Computed values

ZrNdSb (I4/mmm) was studied in r²SCAN+rVV10 (remark: 4f moments left out; the magnetic order is undecided), where its total spin moment equals 0.42 μB per formula unit. Within r²SCAN+U, FeSr<sub>2</sub>BaO<sub>5</sub> (Immm) is found to have a net moment of 4.00 μB/formula unit. Within DFT-r2SCAN, perovskite RuYO<sub>3</sub> (remark: other calculations of this phase find no net moment) is found to have a magnetic moment of 1.0 μB per formula unit. VCa<sub>5</sub>P<sub>4</sub> (Pmc2<sub>1</sub>) was studied in DFT-r2SCAN, where its magnetic moment per formula unit equals 0.02 μB. Within DFT-r2SCAN, cubic PbRbBr<sub>3</sub> (Pm-3m) is found to have a total spin moment of 0.00 μB per formula unit. Within N12, NiMn<sub>2</sub>PdPt<sub>2</sub>Co<sub>2</sub> (C2/m) (remark: another spin order may be lower) is found to have a net moment per formula unit of 11.75 μB. Within DFT (LDA), Sc3MgC (Pm-3m) (remark: the magnetic order is undecided) is found to have a net moment of 0.64 μB per formula unit. Within DFT-PBEsol, AgYS<sub>2</sub> (R-3m) is found to have a magnetic moment of 0.00 μB per formula unit. Within DFT-r2SCAN, Ti<sub>3</sub>O<sub>2</sub>NF<sub>3</sub> (Cmmm) is found to have a magnetic moment of 0.00 μB per formula unit. Within PBE+D3(BJ), Mo3VS5Se3 (P3m1) (remark: another spin order may be lower) is found to have a net magnetic moment of 0.80 μB per formula unit. Within DFT-r2SCAN, RbOs2O6 (Fd-3m) (remark: in its own antiferromagnetic order) is found to have a total magnetic moment per formula unit of 0.00 μB. Within DFT-PBE, Al<sub>4</sub>O<sub>11</sub>As<sub>2</sub> (P-1) is found to have a total magnetic moment of 0.00 μB per formula unit.